First-principles data

At the r2SCAN meta-GGA level, crystalline Pt3W on an a-Al2O3 substrate, with 7 interfacial O atoms per nm² (remark: a learned potential made the glass; this method failed its lab check) shows a WF_eff of 6.538 eV.
At the PET-OMAD-S (machine-learned potential) level, Zn6SnO8 (Fm-3m, No. 225) (remark: without LO-TO splitting) shows a top zone-centre optical mode of 571 cm-1.
At the r2SCAN meta-GGA level, La2ZnSi3 (P-6m2, No. 187) shows a modulus of elasticity in shear of 56.9 GPa, a Young's modulus of 139 GPa, a Poisson's ratio ν of 0.22, a volumetric mass density of 5.39 g/cm³, an inverse volume compressibility of 81.8 GPa and an A_U of 0.09.
According to r2SCAN+rVV10, C24H36N10Ni (P-1) has a cell volume per atom of 8.5 Å³ per atom.